Computed values

[B3LYP] Mg₉Hg₇O₁₆ in C2/m, no. 12, no spin: theoretical E_g = 3.6 eV
[RS-DDH] CdHgS₂ in I4̄2d, no. 122, +1.5% biaxial strain in the (100) plane, other dimensions held: theoretical E_g = 1.1 eV
[DFT-HSE06] Cs₂CaH₄ in I4/mmm, no. 139: theoretical E_g = 4.0 eV
[DFT-r2SCAN] BaLaCuO₄ in I4mm, no. 107: theoretical E_g = 0.0 eV
[DFT-r2SCAN] SrH₂ in P6₃/mmc, no. 194: theoretical E_g = 1.8 eV
[DFT-r2SCAN] Ca₂MgAg₃Zn₄ in P4̄m2, no. 115: theoretical E_g = 0.0 eV
[DFT-HSE06] KAsS2 in C2/c: theoretical E_g = 2.9 eV
[GW (G0W0 from HSE06)] MgCdSi₂P₄ in I4̄, no. 82: theoretical E_g = 2.5 eV
[DFT-HSE06] Tl₂Pb₃Br₈ in C2/m, no. 12: theoretical E_g = 3.4 eV
[DFT-r2SCAN] Ga₃AlP₂As₂ in Pmm2, no. 25, at 0.5 GPa: theoretical E_g = 1.5 eV
[DFT-HSE06] GaAlN₂ in P4/mmm, no. 123, at 6 GPa: theoretical E_g = 2.7 eV
[HISS] CaScAu₄, (110)-oriented slab, about 10 Å thick, with Pd for the outermost Au: theoretical E_g = 0.0 eV